We ran DFT-HSE06 on the As-Sn pair (As_N–Sn_Ga) in wurtzite gallium nitride and found that its complex binding energy (As_N⁰ + Sn_Ga⁺ → (As_N–Sn_Ga)⁺, energy released on pairing) is -0.13 eV.